Computed values

B1 YSb
functional: optB86b-vdW
unit cell volume: 233.8 Å³
number of formula units Z: 4

hexagonal Ni2CaSi (P63/mmc)
functional: LDA
unit cell volume: 126.6 Å³
number of formula units Z: 2

tetragonal W3Ti2V (P4/mmm)
functional: AM05
unit cell volume (6 atoms): 90.05 Å³

orthorhombic Ti2SiN4 (Pmma)
functional: r²SCAN+rVV10
unit cell volume: 139.6 Å³
number of formula units Z: 2

Rb2TeBr2Cl2I2 (C2/m)
functional: PET-OMAD-S+D3(BJ) (machine-learned potential)
unit cell volume (Z = 2): 588.8 Å³

trigonal Al7Ge2Si5Se6 (P3m1)
functional: PBEsol
unit cell volume: 475.4 Å³
number of atoms in the cell: 20

tetragonal Hf2Pb3O7 (I4/mmm)
functional: revPBE0
unit cell volume (Z = 2): 362.5 Å³

hexagonal TiWS4 (P-6m2)
functional: LDA
unit cell volume: 103.9 Å³
number of formula units Z: 1

trigonal SnInO3 (P-31m)
functional: r2SCAN
unit cell volume: 171.0 Å³
number of formula units Z: 2

rhombohedral V2F9 (R-3)
functional: r²SCAN+U
unit cell volume (hexagonal axes, 66 atoms): 1141 Å³

trigonal Hg6SeS2Te3 (P31m)
functional: PBEsol
unit cell volume: 364.9 Å³
number of formula units Z: 1

rhombohedral MoZrC2 (R-3m)
functional: PET-OMAD-S (machine-learned potential)
unit cell volume (hexagonal axes): 135.1 Å³
number of formula units Z: 3

trigonal Al3CuAu2 (P-3m1)
functional: LDA
unit cell volume (6 atoms): 89.38 Å³

CdZn2O3 (P3m1)
functional: r²SCAN+rVV10
unit cell volume (6 atoms): 78.02 Å³
volume per atom: 13.00 Å³

trigonal La4C2TeCl2 (P-3m1)
functional: r²SCAN+D4
unit cell volume (9 atoms): 240.3 Å³

cubic Sb (Im-3m)
functional: PBE
unit cell volume (2 atoms): 54.40 Å³
volume per atom: 27.20 Å³

hexagonal LiI
functional: PBEsol
unit cell volume: 127.2 Å³
number of atoms in the cell: 4

cubic Nb2PbBaO6 (Fm-3m)
functional: vdW-DF-cx
unit cell volume: 541.8 Å³
number of atoms in the cell: 40

monoclinic AgSb2S4 (C2/c)
functional: r2SCAN
unit cell volume: 1365 Å³
number of formula units Z: 8

MnSTe (P-6m2)
functional: r²SCAN+rVV10
remark: not the ground state
unit cell volume (6 atoms): 133.4 Å³

orthorhombic SnZn2Au3Sc3 (Amm2)
functional: PET-MAD-S 1.6 (machine-learned potential)
unit cell volume (18 atoms): 339.3 Å³

tetragonal InRuSc2 (P4/mmm)
functional: PET-OMat-S (machine-learned potential)
unit cell volume (Z = 1): 78.38 Å³

monoclinic Cu5In3O4 (Pm)
functional: PBE
unit cell volume: 201.5 Å³
number of atoms in the cell: 12
volume per atom: 16.79 Å³

theta-Al2O3
functional: rigid-ion Morse (force field)
unit cell volume (20 atoms): 178.7 Å³

L12 PdCu3 (Pm-3m)
functional: LDA
unit cell volume (4 atoms): 47.44 Å³

hexagonal Co3NbGe2 (P63/mmc)
functional: r2SCAN
unit cell volume (12 atoms): 150.2 Å³

Li2Fe2MoO5 (P1)
functional: r²SCAN+U
unit cell volume (20 atoms): 194.2 Å³

rhombohedral Ta3CsO8 (R-3m)
functional: HSE06
unit cell volume (hexagonal axes): 3350 Å³
number of formula units Z: 18
volume per atom: 15.51 Å³

trigonal SnRbAs (P3m1)
functional: PET-MAD-S 1.6 (machine-learned potential)
unit cell volume: 100.4 Å³
number of atoms in the cell: 3

orthorhombic Nb2S5 (Pmmn)
functional: rVV10
unit cell volume: 394.5 Å³
number of atoms in the cell: 14

Ta2W3Si10 (C2/m)
functional: r2SCAN
unit cell volume: 413.7 Å³
number of atoms in the cell: 30

orthorhombic Mn3STe2 (Imm2)
functional: PBEsol
remark: not the ground state
unit cell volume: 318.9 Å³
number of formula units Z: 2